crystal, space group, method, result
K2RbTlCd2Si2S8, P222, PBEsol, unit cell volume 383.4 Å³; number of formula units Z 1
CuNCl, "P3m1, #156", r2SCAN+D3, unit cell volume (6 atoms) 115.7 Å³
orthorhombic CsPbBr₃, -, r2SCAN+rVV10, unit cell volume 737.0 Å³; number of formula units Z 4; volume per atom 36.85 Å³
Ni₂GaO₄, "Fd3̄m, #227", PBE+U, unit cell volume (Z = 8) 577.4 Å³
Hf₂ZrGeS₈, "R3m, #160", PBEsol, unit cell volume (hexagonal axes) 662.5 Å³; number of formula units Z 3
Sc3InGa2Al4As10, C2, HSE06, unit cell volume 999.0 Å³; number of atoms in the cell 40; volume per atom 24.98 Å³
Ac₂PtAs, "R3̄m, #166", r2SCAN, unit cell volume (hexagonal axes) 379.4 Å³; number of atoms in the cell 12
Mo₆SbTe₈, "R3̄, #148", PET-OMAD-S (machine-learned potential), "unit cell volume (hexagonal axes, 45 atoms) 1089 Å³"
CuNi₂Ge₄O₁₂, "P1̄, #2", r2SCAN+U, unit cell volume (19 atoms) 215.7 Å³
IrSn, "R3̄m, #166", optB88-vdW, "unit cell volume (hexagonal axes, Z = 3) 111.4 Å³"
YSb₃Se₆, "P2₁/m, #11", r2SCAN+rVV10, unit cell volume 538.2 Å³; number of formula units Z 2
MoPt₃Cu₂, "P4/mmm, #123", r2SCAN, unit cell volume 84.07 Å³; number of formula units Z 1